Task: estimate the vdW-DF3-opt1 result for BiInSb₂S₆ (Cm).
Answer: cell volume V (20 atoms) 480.5 Å³

Q: What does optB86b-vdW give for Na₃Mg₂BiO₆ (C2/m)?
A: The cell volume V is 281.4 Å³, the number of formula units Z is 2 and the volume per atom is 11.72 Å³.

Q: What does r2SCAN+rVV10 give for BaSn₂Sb₂ (P3̄m1)?
A: The cell volume V is 181.1 Å³ and the number of atoms in the cell is 5.

Task: estimate the r2SCAN+rVV10 result for K₂MgThTe₄ (P2/m).
Answer: cell volume V 281.1 Å³, number of formula units Z 1 and volume per atom 35.14 Å³

Task: estimate the PBEsol result for NiRu₃Rh₂ (P6̄2m).
Answer: cell volume V 77.76 Å³ and number of atoms in the cell 6

Q: What does PBEsol give for Sc₂PbGe (Pm)?
A: The cell volume V is 86.31 Å³ and the number of formula units Z is 1.

Q: What does HSE06 give for willemite (zinc silicate)?
A: The cell volume V (hexagonal axes, Z = 18) is 1579 Å³.

Q: What does RPBE give for rock-salt cadmium oxide?
A: The cell volume V is 113.1 Å³ and the number of formula units Z is 4.

Task: estimate the r2SCAN+rVV10 result for SiTe (R3m).
Answer: cell volume V (hexagonal axes, Z = 3) 148.4 Å³

Q: What does r2SCAN+rVV10 give for CsSm₂Ag₃Te₅ (Cmcm)?
A: The cell volume V (44 atoms) is 1382 Å³ and the volume per atom is 31.41 Å³.

Q: What does PBE give for Zr₄S₅Se₃ (Cm)?
A: The cell volume V is 593.8 Å³, the number of formula units Z is 2 and the volume per atom is 24.74 Å³.

Task: estimate the r2SCAN+rVV10 result for La₂Sn (I4/mmm).
Answer: cell volume V (6 atoms) 188.2 Å³

Task: estimate the optB88-vdW result for Mg2YPd3 (P4/mmm).
Answer: cell volume V (6 atoms) 108.1 Å³

Q: What does PET-MAD-S 1.6 (machine-learned potential) give for tantalum nitride (P6₃/mmc)?
A: The cell volume V is 42.97 Å³ and the number of atoms in the cell is 4.

Task: estimate the PET-MAD-S 1.6 (machine-learned potential) result for TlPF6 (R-3).
Answer: cell volume V (hexagonal axes, 24 atoms) 344.7 Å³

Task: estimate the PBE result for Cs2NbTe3 (C2/m).
Answer: cell volume V 1059 Å³ and number of atoms in the cell 24

Task: estimate the r²SCAN result for NbTi2InB (P4/mmm).
Answer: cell volume V (5 atoms) 82.01 Å³ and volume per atom 16.40 Å³

Q: What does optB88-vdW give for InGaSeTe (P6̄m2)?
A: The cell volume V is 248.2 Å³, the number of atoms in the cell is 8 and the volume per atom is 31.03 Å³.

Q: What does PET-OMat-S (machine-learned potential) give for Ge4SnSe2Te3 (R-3m)?
A: The cell volume V (hexagonal axes) is 788.1 Å³, the number of formula units Z is 3 and the volume per atom is 26.27 Å³.

Task: estimate the MACE-MPA-0 (machine-learned potential) result for Sc₂S₂Te (Immm).
Answer: cell volume V 254.0 Å³ and number of atoms in the cell 10

Task: estimate the SevenNet-l3i5 (machine-learned potential) result for CuCdAlSe₃ (Cm).
Answer: cell volume V (12 atoms) 295.1 Å³ and volume per atom 24.59 Å³

Q: What does r²SCAN give for CaZn₂Sn₂ (I4/mmm)?
A: The cell volume V (Z = 2) is 233.0 Å³.

Task: estimate the MACE-MPA-0 (machine-learned potential) result for Ti₂NbVN₄ (R3m).
Answer: cell volume V (hexagonal axes) 231.6 Å³, number of atoms in the cell 24 and volume per atom 9.651 Å³

Task: estimate the r²SCAN result for Rb2LiAlF6 (R-3m).
Answer: cell volume V (hexagonal axes, Z = 6) 808.8 Å³